Computed values

According to r²SCAN+rVV10, Hf–Al–O–N glass (22.4 at.% Hf, 19 at.% Al, 29.3 at.% O and 29.3 at.% N) (remark: a learned potential made the glass) has a density ρ of 7.34 g/cm3. According to DFT (PBEsol), LiLa2AuO2Te2 (space group P-4m2) has a lowest ω_opt(Γ) (< 0 if imaginary) of 39.43 cm⁻¹. At the r²SCAN+rVV10 level, RbLa2Br7 (space group Cmmm) shows a mean Bader basin volume V_Bader of Rb of 33.2 Å³, a mean Bader basin volume V_Bader of La of 21.1 Å³ and a mean Bader basin volume V_Bader of Br of 41.1 Å³. According to r²SCAN+rVV10, CrSiTe3 (space group R-3) (at 600 kelvin) has a median mean free path Λ of thermal energy carriers of 50 nm, a thermal-conductivity-weighted median phonon group velocity of 2.1 km/s and a τ_median of heat-conducting phonons of 21 ps.